With r2SCAN, we obtain for cubic SrLaAuSn (No. 216) an E above hull of 51 meV/atom, an energy of cohesion of 3.93 eV atom⁻¹, a density of states at the Fermi level of 0.04 per eV per atom, a Sommerfeld parameter γ from the bare DOS at EF of 0.40 mJ/(mol K²), a ρ of 7.53 g/cm^3 and a ΔHf (incl. SOC) of -0.819 eV atom⁻¹.